Hf2Ge (hafnium germanide) (I4/mcm) was studied in HISS, where its volume of the unit cell (Z = 4) equals 230.2 Å³ and its volume per atom equals 19.18 Å³.
LiCdBO3 (P-1) was studied in r2SCAN, where its unit cell volume (12 atoms) equals 131.4 Å³.
Within r2SCAN, SrMoN2 (strontium molybdenum nitride) (P4/nmm) is found to have a cell volume (Z = 2) of 120.8 Å³.
Al4SiO8 (C2/m) was studied in SevenNet-0 (machine-learned potential), where its conventional cell volume (Z = 2) equals 254.9 Å³ and its volume per atom equals 9.805 Å³.